Calculations on trigonal Nb3Cr3C2N4 (P3m1, #156) with HSE06 hybrid DFT yield an electronic density of states near the Fermi level (within about 0.4 eV) of 0.296 states/eV per atom, a spin polarization near E_F of 18.02 % and a maximum local spin moment of 2.679 μ_B.
Calculations on orthorhombic Hf3Ru4Al (Pmmm, #47) with OFR2 yield an electronic density of states near the Fermi level (within about 0.4 eV) of 0.343 states/eV per atom.